Calculated properties

According to r²SCAN, RuCo2La (R3m) has an energy above the convex hull of 103 meV/atom, a cohesive energy of 4.94 eV/atom, a DOS at E_F of 0.57 per eV per atom, a bare linear specific-heat coefficient γ_b of 5.40 mJ/(mol K²) and a calculated density of 7.69 g/cc.

According to r2SCAN, harmonic, Pd5Ge2 (C2/c) has a first phonon band gap edge ratio from r2SCAN (upper/lower, 1 when there is no gap) of 1.06, a vibrational zero-point energy at the r²SCAN level of 25.4 meV/atom and a r²SCAN-calculated S_vib at 298 K of 275.8 J/(mol K).

At the PBEsol+DMFT level, Mn2InN (P63/mmc) (remark: not the ground state) shows an electronic specific-heat coefficient γ of 18.200 mJ/(mol K²).

According to r²SCAN, Cu4Y4K2Se9 (C2/m) has a lattice vibrational entropy at 50 K of 95 J/(mol K), a lattice vibrational entropy at 100 K of 285 J/(mol K), a lattice vibrational entropy at 200 K of 564 J/(mol K), a lattice vibrational entropy at 298 K of 743 J/(mol K), a lattice vibrational entropy at 600 K of 1068 J/(mol K) and a lattice vibrational entropy at 1000 K of 1307 J/(mol K).

According to r2SCAN+rVV10, AsSeI (P21/c) has a heat capacity C_v at 50 K of 36.6 J/(mol K), a heat capacity C_v at 100 K of 57.0 J/(mol K), a heat capacity C_v at 200 K of 69.0 J/(mol K), a heat capacity C_v at 298 K of 72.0 J/(mol K), a heat capacity C_v at 600 K of 74.1 J/(mol K) and a heat capacity C_v at 1000 K of 74.7 J/(mol K).

According to r²SCAN, Pd3CaGe (P4mm) has an energy above the convex hull of 20 meV/atom, a cohesive energy of 4.35 eV/atom, a DOS at E_F of 0.23 per eV per atom, a bare linear specific-heat coefficient γ_b of 2.70 mJ/(mol K²) and a calculated density of 7.74 g/cc.

At the PBEsol+DMFT level, TiSe2 (titanium diselenide) (P63mc) (under biaxial strain of +1.6% in the (0001) plane) shows an electronic specific-heat coefficient γ of 1.545 mJ/(mol K²).

At the r²SCAN level, CaZnGeO4 (Cmcm) shows a lattice vibrational entropy at 50 K of 9.1 J/(mol K), a lattice vibrational entropy at 100 K of 35.0 J/(mol K), a lattice vibrational entropy at 200 K of 91.0 J/(mol K), a lattice vibrational entropy at 298 K of 139.3 J/(mol K), a lattice vibrational entropy at 600 K of 243.6 J/(mol K) and a lattice vibrational entropy at 1000 K of 328.3 J/(mol K).

At the r²SCAN level, TaScLa2O7 (Imma) shows a lattice vibrational entropy at 50 K of 21 J/(mol K), a lattice vibrational entropy at 100 K of 67 J/(mol K), a lattice vibrational entropy at 200 K of 164 J/(mol K), a lattice vibrational entropy at 298 K of 244 J/(mol K), a lattice vibrational entropy at 600 K of 414 J/(mol K) and a lattice vibrational entropy at 1000 K of 548 J/(mol K).

At the r²SCAN level, LaBiO3 (R3c) shows a lattice vibrational entropy at 50 K of 19.5 J/(mol K), a lattice vibrational entropy at 100 K of 49.5 J/(mol K), a lattice vibrational entropy at 200 K of 103.0 J/(mol K), a lattice vibrational entropy at 298 K of 143.5 J/(mol K), a lattice vibrational entropy at 600 K of 224.0 J/(mol K) and a lattice vibrational entropy at 1000 K of 286.0 J/(mol K).

According to r²SCAN, Ni2GeSi (P21/m) has an energy above the convex hull of 33 meV/atom, a cohesive energy of 4.83 eV/atom, a DOS at E_F of 0.27 per eV per atom, a bare linear specific-heat coefficient γ_b of 2.60 mJ/(mol K²) and a calculated density of 7.18 g/cc.

At the r²SCAN level, hR3-calcium disilicide (CaSi2) shows an energy above the convex hull of 0.0 meV/atom, a cohesive energy of 4.24 eV/atom, a DOS at E_F of 0.22 per eV per atom, a bare linear specific-heat coefficient γ_b of 1.56 mJ/(mol K²) and a calculated density of 2.38 g/cc. Experimentally, CaSi2 (C12, R-3m) has a density of 2.5 g/cm³.

According to r²SCAN, Pd4Eu3P4 (Pmmm) has an energy above the convex hull of 0.0 meV/atom, a cohesive energy of 4.44 eV/atom, a DOS at E_F of 0.74 per eV per atom, a bare linear specific-heat coefficient γ_b of 19.2 mJ/(mol K²) and a calculated density of 8.00 g/cc.

According to r²SCAN, In2ZnAg3 (C2/c) has an energy above the convex hull of 49 meV/atom, a cohesive energy of 2.49 eV/atom, a DOS at E_F of 0.27 per eV per atom, a bare linear specific-heat coefficient γ_b of 3.84 mJ/(mol K²) and a calculated density of 9.00 g/cc.

At the r²SCAN level, RuLaAsF (P4/nmm) shows an energy above the convex hull of 37 meV/atom, a cohesive energy of 5.63 eV/atom, a DOS at E_F of 0.61 per eV per atom, a bare linear specific-heat coefficient γ_b of 5.72 mJ/(mol K²) and a calculated density of 7.73 g/cc.

At the r²SCAN level, B27Co64P9 metallic glass (remark: a learned potential made the glass) shows a phonon contribution to the entropy at room temperature of 2.68 k_B per atom and a zero-point energy (ZPE) of 55.7 meV/atom.